DFT results

We ran TM on Ni3RuY2 [#166] and found that its unit-cell volume (hexagonal axes) is 279.7 Å³, its number of atoms in the cell is 18 and its volume per atom is 15.54 Å³.

We ran HSE06 hybrid DFT on PtK2F6 [#225] and found that its cell volume V (Z = 4) is 598.9 Å³.

When monoclinic Al13Fe4 is calculated with r2SCAN meta-GGA, the unit cell volume (Z = 6) is 1437 Å³.

When ScSeCl [#59] is calculated with PET-MAD-S 1.6+D3(BJ) (machine-learned potential), the unit cell volume (Z = 2) is 148.4 Å³.